formula & space group & system & functional & remark & result \\
\hline
Ga$_2$AlN$_3$ & Imm2, #44 & magnesium-for-aluminum substitution & r²SCAN with HSE06 band edges & further charges may be stable & (0/−) CTL above the VBM 0.79 eV; (0/−) CTL below the CBM 2.98 eV \\
orthorhombic strontium bismuth niobium oxide & - & chromium-for-niobium substitution & HSE06 & - & (+/0) CTL above the VBM 1.05 eV; (+/0) CTL below the CBM 2.59 eV; (0/−) CTL above the VBM 1.38 eV; (0/−) CTL below the CBM 2.26 eV; (−/2−) CTL above the VBM 1.55 eV; (−/2−) CTL below the CBM 2.09 eV \\
MgInAlTe$_4$ & I$\bar{4}$, #82 & vacancy on the aluminum sublattice & HSE06 & - & (0/−) CTL above the VBM 0.96 eV; (0/−) CTL below the CBM 1.23 eV; (−/2−) CTL above the VBM 1.26 eV; (−/2−) CTL below the CBM 0.92 eV; (2−/3−) CTL above the VBM 1.70 eV; (2−/3−) CTL below the CBM 0.48 eV \\
InGaZnO4 & P2/m & N on O's site next to Zn on Ga's site, an ordered alloy & PBE0 & the host may rearrange around N_O–Zn_Ga(+4); N_O–Zn_Ga(+4) may not be converged; N_O–Zn_Ga(+3) may not be converged & (4+/3+) CTL above the VBM 0.96 eV \\
BaY2Te4 & Pnma & N on Te's site, site 4c at 0.09 0.25 0.58 & HSE06 & - & (0/−) CTL above the VBM 0.03 eV; (0/−) CTL below the CBM 1.38 eV \\
melilite-type Ba$_2$ZnGe$_2$O$_7$ & - & lithium-for-zinc substitution & DD-RSH-CAM & - & (+/0) CTL above the VBM 2.15 eV; (+/0) CTL below the CBM 5.09 eV; (0/−) CTL above the VBM 2.50 eV; (0/−) CTL below the CBM 4.74 eV \\
CdGa$_4$As$_4$S & R3m, #160 & arsenic-on-sulfur antisite defect & DD-RSH-CAM & - & (0/−) CTL above the VBM 0.04 eV; (0/−) CTL below the CBM 1.39 eV \\
Ba2PtZrO6 & Fm-3m & interstitial O & HSE06 & further charges may be stable & (0/2−) CTL above the VBM 2.70 eV; (0/2−) CTL below the CBM 0.61 eV \\
melt-quenched amorphous Si$_2$N$_2$O & - & hydrogen interstitial, mean across sites & HSE06 & this method failed its lab check in oxides; a learned potential made the glass & (0/−) CTL above the VBM 2.13 eV; (0/−) CTL below the CBM 2.55 eV; (+/−) CTL above the VBM 2.72 eV; (+/−) CTL below the CBM 1.96 eV \\
DyPS4 & I41/acd & interstitial Dy & r²SCAN with HSE06 band edges & 4f levels left out & (3+/+) CTL above the VBM 1.81 eV; (3+/+) CTL below the CBM 1.40 eV; (+/0) CTL above the VBM 2.98 eV; (+/0) CTL below the CBM 0.23 eV \\
hafnium(IV) oxide (HfO$_2$) & Pca2$_1$, #29 & complex formed by a tantalum-for-hafnium substitution and a silicon-for-hafnium substitution & PBE0 & some electrons of Si_Hf–Ta_Hf(-4) may be the host's own; some electrons of Si_Hf–Ta_Hf(-6) may be the host's own; Si_Hf–Ta_Hf(-6) may not be converged; the host may rearrange around Si_Hf–Ta_Hf(-6); the host may rearrange around Si_Hf–Ta_Hf(-4) & (4−/6−) CTL above the VBM 6.12 eV \\
Cu2Al2TeS3 & C2 & Al on Cu's site & HSE06 & further charges may be stable & (2+/0) CTL above the VBM 1.32 eV; (2+/0) CTL below the CBM 1.06 eV \\
orpiment (arsenious sulfide) & - & sulfur-on-arsenic antisite defect, 4e site (0.1, 0.31, 0.23) & DD-RSH-CAM & further charges may be stable & (+/−) CTL above the VBM 1.55 eV; (+/−) CTL below the CBM 1.48 eV \\
CuPt$_2$S$_4$ & P2/m, #10 & vacancy on the copper sublattice & HSE06 & - & (0/−) CTL above the VBM 0.03 eV; (0/−) CTL below the CBM 0.87 eV \\
Na$_2$Mg$_2$NiH$_6$ & Pnma, #62 & vacancy on the nickel sublattice & r²SCAN with HSE06 band edges & - & (2+/0) CTL above the VBM 0.05 eV; (2+/0) CTL below the CBM 2.55 eV \\
chalcopyrite BeSnAs$_2$ & - & lithium-for-beryllium substitution & r²SCAN with HSE06 band edges & - & (0/−) CTL above the VBM 0.03 eV; (0/−) CTL below the CBM 1.31 eV \\
diamond cubic Si & Fd-3m & Pt on Si's site next to interstitial O & HSE06 & - & (+/0) CTL above the VBM 0.08 eV; (+/0) CTL below the CBM 1.06 eV; (0/−) CTL above the VBM 0.92 eV; (0/−) CTL below the CBM 0.22 eV \\
beta-yttrium(III) fluoride & - & yttrium self-interstitial & HSE06 & - & (0/−) CTL above the VBM 9.46 eV; (0/−) CTL below the CBM 0.78 eV; (−/2−) CTL above the VBM 9.49 eV; (−/2−) CTL below the CBM 0.75 eV; (2−/3−) CTL above the VBM 9.91 eV; (2−/3−) CTL below the CBM 0.33 eV \\
Mg3(BO3)F3 & P63/m & Si on B's site & r²SCAN with HSE06 band edges & - & (+/0) CTL above the VBM 4.07 eV; (+/0) CTL below the CBM 3.52 eV; (0/−) CTL above the VBM 4.68 eV; (0/−) CTL below the CBM 2.91 eV \\
Cd3Te2Se & Cc & Li on Cd's site, site 4a at 0 0.08 0 & r²SCAN+rVV10 with HSE06 band edges & - & (0/−) CTL above the VBM 0.05 eV; (0/−) CTL below the CBM 1.42 eV \\
MoO3-II & P21/m & Ni on Mo's site & DD-RSH-CAM & further charges may be stable & (+/0) CTL above the VBM 0.97 eV; (+/0) CTL below the CBM 3.70 eV; (0/−) CTL above the VBM 2.24 eV; (0/−) CTL below the CBM 2.43 eV; (−/3−) CTL above the VBM 4.12 eV; (−/3−) CTL below the CBM 0.55 eV \\
MgZrN2 & I41/amd & interstitial Zr & HSE06 & further charges may be stable & (4+/3+) CTL above the VBM 1.57 eV; (4+/3+) CTL below the CBM 0.03 eV; (3+/2+) CTL above the VBM 1.58 eV; (3+/2+) CTL below the CBM 0.01 eV; (2+/+) CTL above the VBM 1.60 eV; (2+/+) CTL below the CBM 0.00 eV \\
ordered ZnSe$_{0.875}$S$_{0.125}$ & F$\bar{4}$3m, #216 & hydrogen interstitial & HSE06 & - & (+/−) CTL above the VBM 1.83 eV; (+/−) CTL below the CBM 0.63 eV \\
β-Si3N4 & P63/m & C on Si's site next to Mg on Si's site & r2SCAN & some electrons of C_Si–Mg_Si(-4) may be the host's own; C_Si–Mg_Si(-4) may not be converged & (2−/4−) CTL above the VBM 4.35 eV \\